First-principles data

According to r2SCAN meta-GGA, Ba4ZnCd [Cmmm] (-4.5% biaxial strain in the (001) plane) has a calculated band gap of 0.0 eV. At the r2SCAN meta-GGA level, Mg<sub>11</sub>In<sub>13</sub> [Cmmm] shows a calculated band gap of 0.0 eV. According to HSE06 hybrid DFT, Ba2SnS4 [P21/m] has a calculated band gap of 3.3 eV. According to optB86b-vdW, NdSbTe<sub>4</sub> [P4/nmm] (remark: 4f levels left out) has a calculated band gap of 0.0 eV.